Simulation summary

Within r²SCAN+SOC, electrons in CaSnTeO6 (space group P312) is found to have a Seebeck coefficient at 600 K (doping 1e+18 per cm³) of -478 μV/K, a Seebeck coefficient at 600 K (doping 1e+19 per cm³) of -283 μV/K and a Seebeck coefficient at 600 K (doping 1e+20 per cm³) of -114 μV/K.